DFT results

Calculations on Mg4Ag3AuSb4 (P-43m) with PET-OMAD-S (machine-learned potential) yield an αV/3 (300 K) of 18.47 10⁻⁶/K, a Grüneisen constant γ at 300 K of 1.993, a constant-pressure heat capacity (Cp) at 300 K of 297.8 J/(mol K) and an entropy S at T = 298.15 K of 486.6 J/(mol K).

As measured, ScB2 (P6/mmm) has a linear thermal expansion coefficient of 7.1 10⁻⁶/K (293 to 873 K, average over directions). Calculations on AlB2-type ScB2 (P6/mmm) with PET-OMAD-S (machine-learned potential) yield an αV/3 (300 K) of 5.448 10⁻⁶/K, a Grüneisen constant γ at 300 K of 1.038, a constant-pressure heat capacity (Cp) at 300 K of 49.35 J/(mol K) and an entropy S at T = 298.15 K of 34.32 J/(mol K).

In the lab, Ag (Fm-3m) shows a linear thermal expansion coefficient of 19.7 10⁻⁶/K (fcc (A1), 273 to 373 K), a Grüneisen parameter of 2.4 (300 K, nominal value), a heat capacity of 25.35 J/(mol K) (fcc, 298 K) and a standard entropy of 42.55 J/(mol K) (native silver, 298 K). Calculations on Ag (Fm-3m) with PBEsol yield an αV/3 (300 K) of 16.80 10⁻⁶/K, a Grüneisen constant γ at 300 K of 2.447, a constant-pressure heat capacity (Cp) at 300 K of 25.33 J/(mol K) and an entropy S at T = 298.15 K of 41.27 J/(mol K).

Experimentally, BAs (F-43m) has a linear thermal expansion coefficient of 3.6 10⁻⁶/K (298 K, X-ray and neutron diffraction), a Grüneisen parameter of 0.82 (cubic), a heat capacity of 31.4 J/(mol K) (zincblende, 300 K) and a standard entropy of 31.5 J/(mol K) (298 K). With PBEsol, we obtain for cubic boron arsenide (BAs) an αV/3 (300 K) of 3.927 10⁻⁶/K, a Grüneisen constant γ at 300 K of 0.796, a constant-pressure heat capacity (Cp) at 300 K of 34.38 J/(mol K) and an entropy S at T = 298.15 K of 31.68 J/(mol K).